Calculations on Ba2(CN2)Br2 (space group C2/m) with r²SCAN yield a r²SCAN bandgap excluding SOC of 4.39 eV. Calculations on K5NaP2 (space group P63/mmc) with r²SCAN yield a r²SCAN bandgap excluding SOC of 0.53 eV. Calculations on Cs3RbAu2Bi2 (space group Pm) with r²SCAN yield a r²SCAN bandgap excluding SOC of 1.20 eV. Calculations on K2PbUO6 (space group Fm-3m) with r²SCAN yield a r²SCAN bandgap excluding SOC of 2.23 eV. Calculations on Cd4BeS5 (space group I-4) with r²SCAN yield a r²SCAN bandgap excluding SOC of 2.04 eV. With r²SCAN, we obtain for C15H15MnN4O5 (space group P-1) a r²SCAN bandgap excluding SOC of 3.46 eV. Calculations on C6H5AgN2S (space group P212121) with r²SCAN yield a r²SCAN bandgap excluding SOC of 2.56 eV.